Calculations on K2NiF4-type strontium orthotitanate with rigid-ion Morse (force field) yield a unit cell volume (14 atoms) of 193.8 Å³ and a volume per atom of 13.84 Å³.
With optPBE-vdW, we obtain for GeSSc₄Se₂ (space group P2/m, #10) a unit cell volume of 162.3 Å³ and a number of atoms in the cell of 8.
With HSE06, we obtain for B₂CdO₆Sr₂ (space group C2/m, #12) a volume of the unit cell of 273.1 Å³, a number of formula units Z of 2 and a volume per atom of 12.41 Å³.
With r2SCAN+rVV10, we obtain for chalcopyrite CuGaS2 (space group I-42d) a volume of the conventional unit cell (Z = 4) of 294.1 Å³ and a volume per atom of 18.38 Å³.
With B3LYP, we obtain for L12 Rh₃Ti a cell volume (4 atoms) of 57.32 Å³ and a volume per atom of 14.33 Å³.
With MACE-MPA-0 (machine-learned potential), we obtain for ordered CdSe₀.₅Te₀.₅ (space group Pmc2₁, #26) a volume of the conventional unit cell of 266.8 Å³ and a number of atoms in the cell of 8.
With PBEsol, we obtain for CsKS (space group P6₃/mmc, #194) a unit cell volume of 199.9 Å³ and a number of atoms in the cell of 6.
With r2SCAN, we obtain for LiLuN₂Zn (space group P3m1, #156) a volume of the unit cell of 55.20 Å³ and a number of atoms in the cell of 5.
Calculations on LiZrPt2 (space group Fm-3m) with PET-OMAD-S (machine-learned potential) yield a cell volume V (Z = 4) of 253.9 Å³.
Calculations on FGaPt₂Se₅ (space group Pnma, #62) with r2SCAN+rVV10 yield a unit cell volume of 738.7 Å³ and a number of formula units Z of 4.
Calculations on BaPt₂ (space group Fd3̄m, #227) with PBEsol yield a unit cell volume (Z = 8) of 492.2 Å³ and a volume per atom of 20.51 Å³.
Calculations on AgAl₆Cu₂Pt (space group P3m1, #156) with LDA yield a unit cell volume (Z = 1) of 152.5 Å³ and a volume per atom of 15.25 Å³.
Calculations on La₃PS₂ (space group C2/m, #12) with PET-OMAD-S (machine-learned potential) yield a cell volume V of 303.3 Å³ and a number of atoms in the cell of 12.
With r2SCAN, we obtain for Na2BeGeO4 (space group Pc) a cell volume of 180.6 Å³, a number of formula units Z of 2 and a volume per atom of 11.29 Å³.
With PET-OMat-S (machine-learned potential), we obtain for Co₂GeNi₂Si₃ (space group Pm, #6) a unit cell volume of 98.51 Å³ and a number of formula units Z of 1.
Calculations on Cu₂Sn₂Zr (space group I4/mmm, #139) with PBEsol yield a volume of the conventional unit cell of 184.7 Å³, a number of atoms in the cell of 10 and a volume per atom of 18.47 Å³.
With MACE-MPA-0 (machine-learned potential), we obtain for Al₈LaSc₃ (space group P3m1, #156) a unit cell volume of 233.0 Å³ and a number of atoms in the cell of 12.
Calculations on KS₂Ti (space group R3̄m, #166) with PBE yield a unit-cell volume (hexagonal axes, 12 atoms) of 253.7 Å³.
Calculations on wurtzite AlP (space group P63mc) with r2SCAN yield a unit cell volume (4 atoms) of 81.97 Å³.
With r2SCAN, we obtain for orthorhombic copper germanium selenide (space group Imm2, #44) a conventional cell volume (Z = 2) of 258.8 Å³.
Calculations on AlLuO₈Ta₂ (space group Imm2, #44) with r2SCAN+D3(BJ) yield a unit cell volume of 275.0 Å³ and a number of formula units Z of 2.
With PET-OMAD-S+D3(BJ) (machine-learned potential), we obtain for Ga₂InSb₃ (space group P3m1, #156) a cell volume V of 176.6 Å³, a number of atoms in the cell of 6 and a volume per atom of 29.43 Å³.
With r2SCAN, we obtain for InGaPSb (space group P21/m) a cell volume V (8 atoms) of 186.3 Å³.
Calculations on CoFe₂Ni (space group Fm3̄m, #225) with r2SCAN yield a conventional cell volume (Z = 4) of 183.7 Å³.